Q: What does the Bethe-Salpeter equation (on r2SCAN's bands) give for LiAsF6 (#148) (gap: HSE06)?
A: The binding energy of the lowest singlet exciton by the Bethe-Salpeter equation is 3.525 eV, the height of the first bright exciton above the lowest singlet is 652 meV, the separation of the lowest singlet from the first that isn't dark is 652 meV, the total oscillator strength of the first bright exciton is 0.11 per nm³, the best-polarised oscillator strength of the first bright exciton is 0.2 per nm³ and the height of the lowest singlet exciton above the lowest triplet is 443.0 meV.